Simulation summary

Compound; Symmetry; Case; Functional; Remark; Result
Ba3IrN3; No. 176; -; r²SCAN; -; "slope of ln(magnetic moment) vs. ln(volume) 1.49; hydrostatic bulk modulus 56.7 GPa"
amorphous Si0.72Y0.28O0.46N0.933; -; -; r²SCAN; a learned potential made the glass; static relative permittivity 11.601
GeSiSe3; No. 12; Ge-on-Si antisite; HSE06; -; "(0/2-) thermodynamic transition level above the valence band edge 1.18 eV; (0/2-) thermodynamic transition level below the conduction band edge 0.36 eV"
YSc3Rh; No. 59; -; r²SCAN; -; "shear modulus μ 22.1 GPa; Young modulus 59.1 GPa; Poisson ratio (ν) 0.34; calculated density 4.62 g/cc; hydrostatic bulk modulus 60.9 GPa; universal anisotropy 0.80"
MgMn2(PO4)2F2; P-1; -; HSE06; without scattering by spins; "κph(300 K) along a from HSE06 Boltzmann transport calculations 6.65 W m⁻¹ K⁻¹; b-axis lattice thermal conductivity at 300 K (HSE06, phonon BTE) 9.60 W m⁻¹ K⁻¹; phonon thermal conductivity along c at 300 K from Boltzmann transport calculations with the HSE06 hybrid functional 5.27 W m⁻¹ K⁻¹; orientation-averaged phonon thermal conductivity at 300 K excluding phonon-isotope scattering (BTE with the HSE06 hybrid functional) 6.75 W m⁻¹ K⁻¹; lattice contribution to the thermal conductivity at 300 K, maximum over all directions (Boltzmann transport, HSE06) 9.63 W m⁻¹ K⁻¹"
MoRuP; No. 189; -; r²SCAN; -; "free-carrier plasma frequency 2.18 eV; rms Fermi velocity ⟨v_F²⟩^(1/2) 2.05 ×10⁵ m/s; λ × ρ0 23.3 ×10⁻¹⁶ Ω m²; plasma frequency along the direction where it is lowest 1.93 eV; max. plasma freq. 2.29 eV; product of resistivity and electron mean free path along the most favourable axis 21.7 ×10⁻¹⁶ Ω m²"
Ti5Mn3; No. 123; -; r²SCAN; -; "net magnetization 0.16 T; spin polarization at the Fermi level 72 %"
Mg2MnSbO6; No. 1; -; r²SCAN+U; without LO-TO splitting; highest optical phonon frequency at Γ 710 cm-1
CsBaCrO4; No. 11; -; r²SCAN+U; -; "principal component of the electric field gradient at the cesium site 4.91 ×10²¹ V/m²; quadrupole asymmetry parameter for cesium 0.55; Cs quadrupolar coupling constant CQ (absolute value) 0.408 MHz; highest pure quadrupole resonance frequency of cesium 0.085 MHz; principal component of the electric field gradient at the barium site -6.35 ×10²¹ V/m²; quadrupole asymmetry parameter for barium 0.56"
MgIn2S4; No. 166; -; r²SCAN+rVV10; -; CBM effective mass 0.20 m_0
SrLa2SnO6; No. 146; -; r²SCAN shifted to the HSE06 gap; -; "refractive index n (λ → ∞) 1.95; ion-clamped dielectric constant 3.79; refractive index at 589 nm 1.98; optical birefringence (λ → ∞) 0.051; Δn at 589 nm 0.053; Abbe number 38"
orthorhombic ruthenium diarsenide (010)/rhombohedral alumina(11-23) interface; -; -; r²SCAN+rVV10 with HSE06 band edges; -; "valence band step from the substrate to the film 1.86 eV; conduction band step from the substrate to the film -5.34 eV"
Sr2Pd6InSi; C2/m; -; r²SCAN; -; "optical dielectric constant (real part, 633 nm) 1.3; imaginary permittivity ε″ at 633 nm 16"
ZrTeS; No. 6; -; r²SCAN+rVV10; -; "Zr 4d contribution to N(EF) in states per eV per Zr atom 0.84; Te 5s contribution to N(EF) in states per eV per Te atom 0.011; Te 5p contribution to N(EF) in states per eV per Te atom 0.40; S 3p contribution to N(EF) in states per eV per S atom 0.18"
beta-Ga2O3; No. 12; complex formed by Be replacing Ga and Sn replacing Ga; HSE06; shallow levels aren't counted; "highest thermodynamically stable charge state 1 e; lower limit of the stable charge-state range 0 e"
SrPdF4; No. 70; -; r²SCAN; -; "hole effective mass along the c axis 6.6 m_0; effective mass of holes in the a direction 13 m_0; b-axis hole effective mass 15 m_0"
Nb2Co3Ir3; No. 69; -; BEEF-vdW; -; "DOS within ~0.4 eV of EF 0.816 states/eV per atom; formation energy referenced to the Pm-3m phases of NbIr3 and NbCo3 9.829 meV atom⁻¹"
AgZnSn; F-43m; -; HSE06; -; heat of formation 0.1 eV per atom
SrCoZnGa2; P4/mmm; -; r²SCAN; -; heat of formation -0.3 eV per atom
AgAlBr4; No. 112; -; r²SCAN+rVV10; -; "energy above hull (E_hull) 0.0 meV atom⁻¹; atomisation energy per atom 3.12 eV per atom; calculated density 3.96 g/cc"
AgIn3P2Te2; No. 115; T = 300 K; r²SCAN+rVV10; -; "cubic anharmonicity of the forces at classical thermal amplitudes as a percentage of the harmonic term 20; % of heat-carrying phonon scattering from 4ph processes 30; Wigner coherence term as a percentage of total κL 4"
Ti4GeB2N2; No. 187; -; r²SCAN; -; atomic volume 11 Å^3/atom
PbGe4C; No. 156; in the unit cell of SnGe4C; HSE06; -; calculated band-gap energy 0.0 eV
Sc3PbB; Pm-3m; -; r²SCAN; -; "CIELAB lightness L* 75; a* 1; b* (CIELAB color) -3; chroma C* 3"
BaRhO6I; No. 149; [11-20], [0001] shear strain component = +4.5%; GGA-PBEsol; without LO-TO splitting; highest optical phonon frequency at Γ 653 cm-1
Rb2LaYSe4; No. 10; -; r²SCAN+rVV10; -; "energy above hull (E_hull) 9 meV atom⁻¹; atomisation energy per atom 4.69 eV per atom; calculated density 4.65 g/cc"
indium phosphide/InAlAs (In fraction 0.3125) heterojunction (substrate: InP(001)); -; -; HSE06 with spin–orbit coupling; -; "conduction band step from the first layer to the second layer 0.489 eV; valence band step from the second layer to the first layer -0.164 eV; calculated band gap Eg of the first layer 1.384 eV; calculated band gap Eg of the second layer 1.709 eV"
Th2Al7; No. 55; -; r²SCAN; -; "free-carrier plasma frequency 3.57 eV; rms Fermi velocity ⟨v_F²⟩^(1/2) 5.10 ×10⁵ m/s; λ × ρ0 21.0 ×10⁻¹⁶ Ω m²; plasma frequency along the direction where it is lowest 3.41 eV; max. plasma freq. 3.67 eV; product of resistivity and electron mean free path along the most favourable axis 19.5 ×10⁻¹⁶ Ω m²"
VTi2SiC4; No. 156; in the unit cell of TaTi2SiC4; HSE06; -; lowest zone-center optical phonon frequency (negative if imaginary) 110.9 cm-1
Tl2AgNp3O12; R-3m; -; r²SCAN; -; CBM effective mass 42.00 m_0
HgV2O2F8; No. 2; -; r²SCAN+rVV10; -; atomic volume 13 Å^3/atom
Cu2ZrSe2S; No. 12; -; r²SCAN with spin–orbit coupling; -; "valence-band spin splitting 0.00 meV; linear-in-k valence-band spin-splitting parameter 0.00 eV Å; spin splitting of the conduction band 0.00 meV; spin-splitting strength α in the conduction band 0.00 eV Å"